Fm-3m Ir(111) with a R-3m Sb(0001) overlayer by r2SCAN+rVV10 -> work of separation 2.19 J/m², shortest distance across 2.57 Å, contact potential -1.60 eV